First-principles data

Q: What does r²SCAN give for In3Se4 in R-3m (wavelength: 633, thickness: 10)?
A: The CIELAB a* is -4, the yellowness (b*) is -9, the chroma is 10, the solar absorption efficiency of a flat surface is 62 %, the luminous transmittance in daylight (10 nm film) is 64 % and the hyperbolic window width ΔE is 0.85 eV.